Computed values

[r2SCAN meta-GGA] rhombohedral La2PtAl6Si4 in R-3m: CIE L* = 74, a* value = 5, b* coordinate in CIELAB colour space = 0.00, CIELAB chroma = 5
[r2SCAN meta-GGA] cubic Sc7Sb in Fm-3m: CIE L* = 78, a* value = 2, b* coordinate in CIELAB colour space = 2, CIELAB chroma = 3